Calculated properties

LDA run on NbMo (Cmmm) finished: unit cell volume (4 atoms) = 63.53 Å³
OFR2 run on RuZrTi2N4 (P-6m2, hexagonal) finished: unit cell volume (Z = 1) = 83.14 Å³
r²SCAN run on AgCsO2 (Cmcm, orthorhombic) finished: unit cell volume = 386.9 Å³, number of formula units Z = 4
PBEsol run on Pt2Au3 (R-3m) finished: unit cell volume (hexagonal axes, Z = 3) = 241.9 Å³
r²SCAN run on NiNa3O3 (P-3m1, trigonal) finished: unit cell volume = 184.9 Å³, number of atoms in the cell = 14
AM05 run on NbAlCN (P3m1, trigonal) finished: unit cell volume = 49.49 Å³, number of formula units Z = 1
r²SCAN run on Mg3OsH6 (P63/mmc) finished: unit cell volume = 207.8 Å³, number of atoms in the cell = 20
MACE-MPA-0+D3(BJ) (machine-learned potential) run on HfZrS2Se2 (C2/m) finished: unit cell volume = 274.6 Å³, number of formula units Z = 2